Computed values

Task: estimate the r2SCAN+rVV10 result for Tl2ReCl4F2 in C2/m.
Answer: unit cell volume (18 atoms) 407.9 Å³ and volume per atom 22.66 Å³

Task: estimate the MACE-MPA-0 (machine-learned potential) result for La2PtSe in P4/mmm.
Answer: conventional cell volume 113.0 Å³, number of atoms in the cell 4 and volume per atom 28.26 Å³

Task: estimate the DFT (PBE) result for Lu3ZrS4 in Pm-3m.
Answer: unit-cell volume (8 atoms) 153.3 Å³ and volume per atom 19.17 Å³

Task: estimate the rev-vdW-DF2 result for W2Mo2SeTe7 in P3m1.
Answer: unit-cell volume (12 atoms) 299.6 Å³

Task: estimate the PBE+D3(BJ) result for Sb4Se3SI4 in Pm.
Answer: unit cell volume 363.4 Å³ and number of atoms in the cell 12

Task: estimate the DFT (PBEsol) result for CdHgTe2 in P3m1.
Answer: conventional cell volume 414.6 Å³ and number of atoms in the cell 12

Task: estimate the MACE-MPA-0 (machine-learned potential) result for Pd2Ni3Ir3Si8 in Cm.
Answer: volume of the conventional unit cell (32 atoms) 439.4 Å³

Q: What does HSE06 hybrid DFT give for CuBeGaSe3 in Cc?
A: The conventional cell volume is 488.2 Å³ and the number of formula units Z is 4.

Task: estimate the r2SCAN+rVV10 result for Bi2SbSe4 in C2/m.
Answer: cell volume V 420.7 Å³ and number of formula units Z 2

Task: estimate the DFT (PBEsol) result for Sn5C4Ge in I-4m2.
Answer: cell volume V 361.0 Å³ and number of formula units Z 2

Task: estimate the r2SCAN meta-GGA result for Ti3Mg2 in R-3m.
Answer: conventional cell volume (hexagonal axes) 283.1 Å³ and number of atoms in the cell 15

Task: estimate the DFT-LDA result for Zr6P2O in C2/m.
Answer: unit cell volume 303.7 Å³, number of formula units Z 2 and volume per atom 16.87 Å³

Q: What does MS2 give for Ga3AlP2As2 in Fmm2?
A: The conventional cell volume is 696.7 Å³ and the number of atoms in the cell is 32.

Task: estimate the PBE+U result for Cs2Al2V2O9 in P-1.
Answer: unit cell volume 290.6 Å³ and number of formula units Z 1

Q: What does r2SCAN meta-GGA give for KLaVO4 in P4/nmm?
A: The unit cell volume is 193.8 Å³ and the number of formula units Z is 2.

Q: What does DFT (PBEsol) give for La8Zn7C8Sb in Cm?
A: The unit cell volume is 948.0 Å³, the number of atoms in the cell is 48 and the volume per atom is 19.75 Å³.

Task: estimate the DFT-LDA result for Cu2Si in P-62m.
Answer: unit-cell volume 105.0 Å³ and number of formula units Z 3

Task: estimate the r2SCAN+rVV10 result for Pd2PtHg5Te in P-4m2.
Answer: unit cell volume 397.8 Å³, number of atoms in the cell 18 and volume per atom 22.10 Å³

Task: estimate the HSE06 hybrid DFT result for BaSr2Ti2O7 in I4/mmm.
Answer: cell volume V (24 atoms) 316.6 Å³ and volume per atom 13.19 Å³

Task: estimate the BEEF-vdW result for BaIn2Te4 in I422.
Answer: unit cell volume (14 atoms) 559.7 Å³ and volume per atom 39.98 Å³

Task: estimate the PET-OMAD-S (machine-learned potential) result for zinc-blende HfC in F-43m.
Answer: unit cell volume (8 atoms) 125.0 Å³

Task: estimate the r2SCAN meta-GGA result for Co2Ag in P-3m1.
Answer: unit cell volume (Z = 2) 78.25 Å³ and volume per atom 13.04 Å³

Q: What does MS1 give for CaPdTe in F-43m?
A: The unit cell volume (Z = 4) is 293.3 Å³.

Task: estimate the HSE06 hybrid DFT result for LaThO2N in P3m1.
Answer: unit-cell volume (Z = 1) 80.60 Å³